First-principles data

[r2SCAN] Ga2AlCrSe6 (gallium aluminum chromium selenide) (C2/c): energy of formation = -0.75 eV/atom
[r2SCAN] Mg4Zr3 (I4/mmm): absorption of a small sphere in water (400 to 700 nm) = 13 μm²/μm³, absorption of a small sphere in water (700 to 1350 nm) = 4.4 μm²/μm³
[r2SCAN] intermetallic CaMgAg4Zn2 (R-3m): plasma frequency = 6.79 eV, rms Fermi velocity = 10.4 ×10⁵ m/s, resistivity times mean free path = 11.6 ×10⁻¹⁶ Ω m², lowest plasma frequency = 5.89 eV, highest plasma frequency = 7.20 eV, resistivity times mean free path along best axis = 10.4 ×10⁻¹⁶ Ω m²
[r²SCAN + spin-orbit coupling] La17Al4Ge9N33 (F-43m): valence spin splitting = 0.00 meV, conduction spin splitting = 0.00 meV
[r²SCAN+rVV10 and r²SCAN] GaAl2Sb3 (gallium aluminum antimonide) (Cc): elastic constant (C11) = 107 GPa, elastic constant (C12) = 35.5 GPa, elastic constant (C13) = 29.1 GPa, elastic constant (C22) = 107 GPa, elastic constant (C23) = 29.2 GPa, elastic constant (C33) = 113 GPa
[PBEsol] Al2InGaAsSb3 (Amm2), on the lattice of Al2InGaPSb3: lowest optical phonon at the zone centre (negative if imaginary) = 23.34 cm⁻¹
[r2SCAN] intermetallic YRh4Ga3 (R-3m): bulk modulus = 157 GPa
[r2SCAN] Ba3ZnON2 (P4/mmm): energy above hull = 9 meV/atom, cohesive energy = 4.07 eV/atom, density = 5.60 g/cm³